Simulation summary

## tetragonal Ca4PSbO in I4mm
revPBE+D3(BJ) results
unit cell volume: 323.2 Å³
number of atoms in the cell: 14
volume per atom: 23.09 Å³

## rhombohedral TaReS2Se2 in R3m
PBE+D3(BJ) results
unit cell volume (hexagonal axes): 336.8 Å³
number of formula units Z: 3

## trigonal LiZnSn2 in P-3m1
MACE-MPA-0 (machine-learned potential) results
unit cell volume (Z = 1): 88.56 Å³
volume per atom: 22.14 Å³

## orthorhombic SbAsP2 in P212121
r²SCAN+rVV10 results
unit cell volume: 381.0 Å³
number of formula units Z: 4